At the OFR2 level, Ta5V (P4/mmm) shows a unit-cell volume (Z = 1) of 102.3 Å³. At the r2SCAN level, GaInAsSb (P3m1) shows a cell volume of 344.8 Å³ and a number of formula units Z of 3. According to r2SCAN, MgKCl3 (R-3) has a cell volume V (hexagonal axes) of 799.3 Å³ and a number of formula units Z of 6. At the r2SCAN level, Cs₂CuP (Cmcm) shows a cell volume V of 528.3 Å³ and a number of formula units Z of 4. At the optB88-vdW level, Ca₃Mg₂Cu₂As₄ (P3̄m1) shows a unit-cell volume of 235.3 Å³, a number of formula units Z of 1 and a volume per atom of 21.39 Å³. According to LDA, CSi2O6 (C222) has a unit cell volume of 206.5 Å³ and a number of formula units Z of 2. At the r2SCAN level, NiGaSb (R3̄m) shows a unit-cell volume (hexagonal axes) of 321.5 Å³, a number of formula units Z of 6 and a volume per atom of 17.86 Å³. According to PBEsol, Ba₃Cu₂O₆ (I4/mmm) has a unit cell volume of 324.9 Å³ and a number of atoms in the cell of 22. At the PBEsol level, BaLaAlTiO6 (P4bm) shows a unit cell volume (Z = 2) of 233.8 Å³. According to PBEsol, MgCd₂NiO₄ (P3m1) has a cell volume (Z = 1) of 109.1 Å³. At the PBEsol level, Ca2LaCu (P4mm) shows a cell volume of 122.0 Å³ and a number of formula units Z of 1. According to PBE+U, NaMnZrF7 (Cmcm) has a cell volume (Z = 4) of 599.6 Å³. According to r²SCAN+rVV10, Ta₅WMn₄ (P4/mmm) has a volume of the conventional unit cell of 146.0 Å³, a number of formula units Z of 1 and a volume per atom of 14.60 Å³. According to HSE06, Ba5SnS6 (C2/m) has a unit cell volume of 756.2 Å³, a number of atoms in the cell of 24 and a volume per atom of 31.51 Å³. According to PET-OMat-S (machine-learned potential), Ti4FeC2N3 (R3m) has a cell volume V (hexagonal axes, 30 atoms) of 282.3 Å³. According to r²SCAN+U, CrVWO6 (P42nm) has a unit cell volume of 189.4 Å³ and a number of atoms in the cell of 18. According to PET-OMat-S (machine-learned potential), ZrP₂ (Pnma) has a cell volume of 201.8 Å³ and a number of formula units Z of 4. According to r2SCAN, Sb₂₄BAs₇S₄₈ (Cm) has a cell volume V (160 atoms) of 4066 Å³. At the r2SCAN level, In2GeS5 (P1) shows a unit-cell volume of 226.6 Å³ and a number of formula units Z of 1. At the r²SCAN+rVV10 level, Tl₃HoSe₃ (P2₁/m) shows a conventional cell volume (14 atoms) of 433.6 Å³. According to r²SCAN+rVV10, Li₈InGa₇Te₁₆ (P1) has a unit cell volume of 959.0 Å³ and a number of atoms in the cell of 32. According to r2SCAN, Zr₂CuSb₃ (P4̄m2) has a cell volume (Z = 1) of 133.1 Å³. According to r²SCAN+U+rVV10, Mn2Br3Cl (C2/m) has a cell volume V (24 atoms) of 626.6 Å³. At the r2SCAN level, RbBF₄ (F4̄3m) shows a conventional cell volume of 400.3 Å³ and a number of formula units Z of 4.